HSE06 gives the Co_Al defect in amorphous Zr₂Al₂O₇ (site average) (remark: this method missed its lab check; a learned potential made the glass) a vertical level position in the gap measured from E_V, charge change -2 to -1 of 3.31 eV and an E_C − E_t, vertical transition -2 → -1 of 1.99 eV.
r2SCAN gives GaTiGe (Cmcm, #63) a B_0 of 116 GPa.